Simulation summary

| Compound | Symmetry | Method | Bulk modulus [GPa] |
|---|---|---|---|
| Ba2IrO4 | P4/mmm | r2SCAN | 63 |
| Ba4Ta2O9 | P-3c1 | r2SCAN | 84 |
| Ba2Sr2As2O | I4/mmm | r2SCAN | 47 |
| Y5LuRu4Ni2 | I4/mmm | r2SCAN | 110 |